First-principles data

PBE+D3(BJ) predicts that MoReS₄ [P6̄m2] has a volume of the unit cell (6 atoms) of 102.0 Å³.

r2SCAN+rVV10 predicts that KBrCl₆ [C2/m] has a unit cell volume (16 atoms) of 477.6 Å³.